DFT results

Formula; Space group; Theory; Calculated hydrostatic band-gap deformation potential (∂Eg/∂ ln V) [eV]; Hydrostatic pressure coefficient of Eg [meV per GPa]; Calculated direct-gap volume deformation potential aV [eV]
trigonal NaBi2InO6; P3; DFT-r2SCAN; -3.87; 38.0; -3.69